First-principles data

formula; space group; system; functional; remark; result; lab value
Pd5ScSi; P4/mmm, no. 123; -; DFT-r2SCAN; -; "ε″ (interband, 3 eV) 15; ε″ (interband, 5 eV) 8.2"; -
TlKO2; R-3m, no. 166; -; DFT-r2SCAN; -; "Pugh's ductility index (B/G) 2.60; longitudinal elastic wave velocity (vl) 4.21 km/s; transverse sound velocity 2.12 km/s; average sound velocity 2.38 km/s; Debye characteristic temperature 283 K; lower limit of lattice thermal conductivity 0.75 W/(m K)"; -
HfLaAlOxNy glass (Hf:La:Al = 50:34:16, O:N = 79:21); -; -; DFT-r2SCAN; a learned potential made the glass; static relative permittivity εr 21.529; -
BaTeSe2; C222, no. 21; -; r2SCAN+rVV10; -; "ε″ (interband, 3 eV) 4.5; ε″ (interband, 5 eV) 4.4"; -
ZnNiCa4; C2/c, no. 15; -; DFT-r2SCAN; -; calculated Eg 0.0 eV; -
Ir4Ca2Ge3Sb; P-4m2, no. 115; -; DFT-r2SCAN; -; "EFG tensor eigenvalue Vzz for Ca 0.92 ×10²¹ V/m²; η of the EFG at Ca 0.13; magnitude of CQ(Ca) 0.910 MHz; position of the highest-frequency peak in the calcium NQR spectrum 0.195 MHz; EFG tensor eigenvalue Vzz for Sb -13.7 ×10²¹ V/m²; η of the EFG at Sb 0.00"; -
Al3La2; Fdd2, no. 43; -; DFT-r2SCAN; -; "ε″ (interband, 0.5 eV) 66; ε″ (interband, 0.75 eV) 41; ε″ (interband, 1 eV) 33; ε″ (interband, 1.25 eV) 33; ε″ (interband, 1.5 eV) 32; ε″ (interband, 2 eV) 24"; -
Rh5Mg2Si2As; P4/mbm, no. 127; -; DFT-r2SCAN; -; DOS at EF 0.21 per eV per atom; -
rhombohedral perovskite AlLaO3; -; F_O defect; DFT-HSE06; shallow levels aren't counted; equilibrium charge state over the whole gap 1 e; -
WTa3Ba2O12; R-3m, no. 166; -; r2SCAN+U; -; "Néel temperature 3.2 K; magnetic ordering temperature in the mean-field approximation 4.4 K; Curie-Weiss temperature θCW -4.4 K; magnon bandwidth W 2.3 meV; max. magnon speed 2.0 km/s; minimum spin-wave velocity 1.0 km/s"; -
Mo2WS3Te3; Cm, no. 8; -; optPBE-vdW; -; calculated Eg 0.6 eV; -
Cu7Ag3; C2/m, no. 12; -; PET-MAD-S 1.6 (machine-learned potential); -; lowest zone-centre optic mode frequency (negative when imaginary) 67.94 cm^-1; -
TaAl3Ca3Si2O14; P321, no. 150; at 300 K; DFT-r2SCAN; -; "cutoff frequency for 50% of the phonon heat transport in 100 nm grains 132 cm^-1; cutoff frequency for 90% of the phonon heat transport in 100 nm grains 488 cm^-1"; -
chalcopyrite AlAgSe2; -; -2% uniaxial strain along [100]; DFT-PBEsol; doubtful; "one-third of the trace of the high-frequency dielectric tensor 7.403; mean long-wavelength refractive index 2.721"; unstrained AlAgSe2 (chalcopyrite, I-42d): refractive index 2.47
BaRh2Ge2; P21/c; -; DFT-r2SCAN; -; "intraband plasma frequency 2.22 eV; root-mean-square Fermi velocity 3.46 ×10⁵ m/s; interconnect figure of merit ρλ 36.3 ×10⁻¹⁶ Ω m²; lowest Drude plasma frequency 1.47 eV; max. plasma freq. 3.17 eV; resistivity–mean free path product along the best axis 18.8 ×10⁻¹⁶ Ω m²"; -
Fe7As6O24; P-1, no. 2; -; r2SCAN+U; -; "elastic shear modulus 46.9 GPa; Young's modulus 122 GPa; Poisson's ratio 0.30; ρ 4.48 g/cm3; bulk modulus B 99.3 GPa; universal anisotropic index 0.31"; -
BiInSr2N; P4/mmm, no. 123; -; r2SCAN+rVV10; -; "elastic stiffness C11 99.5 GPa; elastic stiffness C12 19.9 GPa; elastic stiffness C13 33.7 GPa; elastic stiffness C33 112 GPa; elastic stiffness C44 41.7 GPa; elastic stiffness C66 31.6 GPa"; -
Ca3Cu2Al7; R-3m; -; DFT-r2SCAN; -; "ε″ (interband, 3 eV) 13; ε″ (interband, 5 eV) 4.9"; -
Al4Ir3Os(100) slab; Im-3m, no. 229; -; DFT-PBEsol; -; surface energy σ 3.1 J m⁻²; -
NiSbTe(001) slab; Pmn21, no. 31; Sb-terminated, with Ni beneath; DFT-r2SCAN; -; work function Φ 4.5 eV; -
Rh3ErB2; P6/mmm, no. 191; -; DFT-r2SCAN; -; "elastic stiffness C11 408 GPa; elastic stiffness C12 121 GPa; elastic stiffness C13 172 GPa; elastic stiffness C33 329 GPa; elastic stiffness C44 109 GPa"; -
PuIn2CsBr6; P1, no. 1; -; r2SCAN+rVV10; -; "splitting between the top valence band and the next same-spin band 0.13 eV; energy spacing ΔE between the α- and β-spin valence-band tops 0.59 eV"; -
C6H12O12·2H2O; P-1, no. 2; -; r2SCAN+rVV10; -; valence-band separation Ev1 − Ev2 0.48 eV; -
R-phase FeBiO3; -; -; DFT-HSE06; -; spin magnetic moment of Fe 3.93 μ_B; ordered moment 3.75 μB (R3c, for Fe)
ScRhPtCu; F-43m; -; DFT-r2SCAN; -; "Sc 3d partial density of states at the Fermi level per eV per Sc atom 0.36; Rh 4d partial density of states at the Fermi level per eV per Rh atom 0.63; Pt 5d partial density of states at the Fermi level per eV per Pt atom 0.25; Cu 3d partial density of states at the Fermi level per eV per Cu atom 0.19"; -
CoIr2S4; Fd-3m; (311) surface; r2SCAN+rVV10; -; surface energy σ 1.5 J m⁻²; -
In2CuZr; P4/mmm, no. 123; -; DFT-r2SCAN; -; "ε″ (interband, 3 eV) 15; ε″ (interband, 5 eV) 13"; -
CsLuZnF6; P312; -; PET-MAD-S 1.6+D3(BJ) (machine-learned potential); -; "elastic stiffness coefficient c44 13.06 GPa; Hill-averaged Poisson ratio 0.357; longitudinal sound speed in the polycrystalline material 3.187 km/s; transverse elastic wave velocity in the polycrystal 1.502 km/s; Debye temperature from elastic constants 187.8 K"; -
CsLaSe2O8; P-3, no. 147; -; DFT-r2SCAN; -; "mean Bader charge on cesium atoms 0.92 e; mean Bader charge on lanthanum atoms 2.33 e; mean Bader charge on selenium atoms 3.00 e; mean Bader charge on oxygen atoms -1.16 e"; -
Mg3Se2S; Cc, no. 9; Li_Mg defect, site 4a at 0.02 0.42 0.01; r2SCAN+rVV10 with HSE06 band edges; further charges may be stable; "zero-phonon line (ZPL) for electron capture at q = 0 2.52 eV; Franck–Condon relaxation energy on electron trapping by the 0 charge state 0.68 eV; avg. phonon energy (e⁻ capture at q = 0) 30 meV; lower-bound estimate of the Huang–Rhys parameter S for electron trapping in charge state 0 22.6; classical ΔEb for nonradiative electron capture at charge 0 1.25 eV; emission peak energy for radiative electron capture in charge state 0 1.84 eV"; -
RhRuMn6; P4/mmm, no. 123; -; DFT-r2SCAN; -; "Mn 3d partial density of states at the Fermi level per eV per Mn atom 0.33; Ru 4d partial density of states at the Fermi level per eV per Ru atom 0.38; Rh 4d partial density of states at the Fermi level per eV per Rh atom 0.24"; -
MoSrF5; C2/c, no. 15; -; r2SCAN+U; -; CBM effective mass 2.70 m0; -